Simulation summary

aluminium niobate (P2/c)
functional: HISS
conventional cell volume: 118.2 Å³
number of formula units Z: 2

Cu2ZnO3 (P-3m1)
functional: PBEsol
conventional cell volume (Z = 1): 56.13 Å³
volume per atom: 9.355 Å³

CdSiP2 (I-42d)
functional: rVV10
conventional cell volume (Z = 4): 350.4 Å³
volume per atom: 21.90 Å³

InAl3AsP3 (Cm)
functional: PET-OMat-S (machine-learned potential)
conventional cell volume (16 atoms): 364.5 Å³

Be2SnGeP4 (I-4)
functional: PET-OMAD-S (machine-learned potential)
conventional cell volume: 294.2 Å³
number of formula units Z: 2
volume per atom: 18.39 Å³

Pt3Sn (Fm-3m)
functional: r2SCAN
conventional cell volume (Z = 4): 265.6 Å³

CoRuAs6 (C2/m)
functional: r2SCAN
conventional cell volume (32 atoms): 584.3 Å³

CrMnV2O8 (C2/m)
functional: MACE-MPA-0 (machine-learned potential)
conventional cell volume: 303.6 Å³
number of formula units Z: 2

terbium tetraboride (P4/mbm)
functional: r2SCANh
conventional cell volume: 202.8 Å³
number of formula units Z: 4

Cu2AuGaS4 (I-42m)
functional: MACE-MPA-0 (machine-learned potential)
conventional cell volume (Z = 2): 316.4 Å³

MgHfPtZn (F-43m)
functional: r2SCAN
conventional cell volume: 270.0 Å³
number of formula units Z: 4

Cs2SrCdI6 (I4/m)
functional: r2SCAN+rVV10
conventional cell volume: 899.6 Å³
number of formula units Z: 2